DFT (r2SCAN) predicts that tetragonal Ta4Ru3Pd2 (space group No. 139) has a cell volume V (Z = 2) of 286.6 Å³.
r²SCAN+U predicts that tetragonal La2Ti3O9 (space group No. 123) has a cell volume V (14 atoms) of 177.1 Å³.
DFT (PBEsol) gives Bh CoPt (space group No. 187) a volume of the unit cell (2 atoms) of 26.18 Å³.
r²SCAN+rVV10 gives rhombohedral ZnHf(BO3)2 (space group No. 148) a unit-cell volume (hexagonal axes) of 292.2 Å³, a number of atoms in the cell of 30 and a volume per atom of 9.740 Å³.